NiPtAgCuGa4 (#25) | r2SCAN meta-GGA | conventional cell volume (8 atoms) 117.3 Å³ | volume per atom 14.66 Å³
Ra6NpO8 (#225) | r2SCAN meta-GGA | conventional cell volume (60 atoms) 1420 Å³
orthorhombic gallium ferrite | r²SCAN+U | conventional cell volume (Z = 8) 418.4 Å³ | volume per atom 10.46 Å³
Mn2CrGeS6 (#146) | MACE-MPA-0 (machine-learned potential) | cell volume (hexagonal axes, 30 atoms) 539.4 Å³
AlIn5P2As3Sb (#6) | GGA-PBEsol | conventional cell volume (Z = 1) 326.6 Å³
Rh2CuAl (#123) | HSEsol | unit-cell volume 50.36 Å³ | number of formula units Z 1
Ti3Ga (#223) | HSE06 hybrid DFT | unit-cell volume (Z = 2) 129.4 Å³ | volume per atom 16.18 Å³
FeRu3Co2Ni2 (#42) | PET-OMat-S (machine-learned potential) | unit cell volume (Z = 4) 385.4 Å³
In3GaAl2As6 (#8) | vdW-DF-cx | cell volume V (Z = 2) 614.6 Å³ | volume per atom 25.61 Å³
LiGeNO (#59) | r²SCAN+D3(BJ) | volume of the unit cell 68.10 Å³ | number of atoms in the cell 8
CsAuO (#139) | r²SCAN+D4 | unit cell volume (Z = 8) 638.4 Å³
Y2RePt3Si4 (P-4m2) | HSE06 hybrid DFT | cell volume V 169.8 Å³ | number of atoms in the cell 10